{"compound": "SnAlZn2Rh4", "space_group": "P4/mmm", "method": "r²SCAN", "ħω_p [eV]": 4.82, "Fermi-surface rms average of vF [×10⁵ m/s]": 8.78, "ρλ [×10⁻¹⁶ Ω m²]": 21.5, "minimum plasma energy ħω_p [eV]": 4.79, "largest principal plasma frequency [eV]": 4.83, "ρλ along the most favorable axis [×10⁻¹⁶ Ω m²]": 21.5}
{"compound": "SnIn4HgS8", "space_group": "R3m", "method": "r²SCAN", "ħω_p [eV]": 1.80, "Fermi-surface rms average of vF [×10⁵ m/s]": 3.22, "ρλ [×10⁻¹⁶ Ω m²]": 64.0, "minimum plasma energy ħω_p [eV]": 1.72, "largest principal plasma frequency [eV]": 1.94, "ρλ along the most favorable axis [×10⁻¹⁶ Ω m²]": 58.5}